formula & space group & theory & N(EF) [per eV per atom] \\
\hline
Co2La6Zn & Immm, #71 & r²SCAN & 0.83 \\
Al20ScV2 & Fd-3m, #227 & r²SCAN & 0.33 \\
AlF7Rb3 & P4/mbm, #127 & r²SCAN & 0.96 \\
GaLiSr & I4/mmm, #139 & r²SCAN & 0.32 \\